DFT results

amorphous As22Se78; r²SCAN+rVV10 (remark: a learned potential made the glass; this method failed its lab check; its conductivities tend to be low); AF thermal conductivity at 100 K 0.124 W/(m·K); AF thermal conductivity at 150 K 0.131 W/(m·K); AF thermal conductivity at 200 K 0.134 W/(m·K); AF thermal conductivity at 250 K 0.135 W/(m·K); AF thermal conductivity at 400 K 0.137 W/(m·K); AF thermal conductivity at 500 K 0.138 W/(m·K)
monoclinic PdSnSe$_{4}$ in P2$_{1}$/c, #14; r²SCAN+rVV10; computed energy band gap 0.0 eV
WCl6 in R-3, at 8 GPa; r²SCAN+D3(BJ); wavenumber of the lowest-lying optical phonon at the Brillouin zone centre (negative if imaginary) 122.4 1/cm
monoclinic CuV$_{2}$Te$_{4}$ in C2/m, #12; r2SCAN; atomic volume 24 Å³ per atom
Na2SrCoV2O8 in P21/c; r²SCAN+U; electron effective mass m* 3.40 m₀
cubic VOs in Pm-3m, #221, (100) surface plane, V termination above Os; r2SCAN; vacuum work function 3.6 eV
δ-Ni$_{2}$Al$_{3}$ in P-3m1, #164; r2SCAN; ρλ along the worst axis 20.9 ×10⁻¹⁶ Ω m²
BaFe2(P2O7)F2 in Pmmn; r²SCAN+U shifted to the HSE06 gap; direct absorption onset at α = 1 μm⁻¹ 4.26 eV; computed absorption onset relative to the band gap 0.11 eV; direct absorption onset at α = 10 μm⁻¹ 7.17 eV; linear absorption coefficient (direct transitions, 589 nm) 0.00 per μm; ideal solar cell efficiency for a 0.5 μm thick absorber with direct absorption only 0.0 %
Cs3RuF6 in C2/m; r2SCAN; average ruthenium spin moment with its induced spin polarisation included 1 μ_B
triclinic CuS$_{2}$O$_{7}$ in P-1, #2; r²SCAN+U; MFA critical temperature T$_{c}$ 18 K; Curie–Weiss temperature -11 K; energy width of the spin-wave spectrum 11 meV; maximum magnon velocity 6.9 km s⁻¹; lowest spin-wave speed c$_{min}$ 0.69 km s⁻¹
monoclinic LaRhSn$_{3}$ in P2/m, #10; r2SCAN; computed E$_{g}$^SOC 0.00 eV
orthorhombic ZnAlAsS in Pca2$_{1}$, #29; r2SCAN; formation energy per atom -0.8 eV per atom